When SrCaMgSbP (Cmc2_1, No. 36) is calculated with HSE06 + SOC, the intrinsic Seebeck coefficient along the a axis at 900 K is -265 uV/K, the thermoelectric power of the undoped crystal parallel to the b axis at 900 K is -417 uV/K and the intrinsic c-axis thermopower at 900 K is -200 uV/K.